Crystal & Symmetry & Functional & Remark & Total spin moment [μB/formula unit] \\
\hline
tetragonal MoCo₄Ga₃ & I4/mmm & WC & another spin order may be lower & 3.11 \\
tetragonal SrCuZnF₇ & P4₂/mmc & r²SCAN & - & 0.00 \\
orthorhombic rubidium tribromide (RbBr₃) & Pnma & r²SCAN & - & 0.00 \\
tetragonal Fe₇Al & I4/mmm & r²SCAN & - & 17.6 \\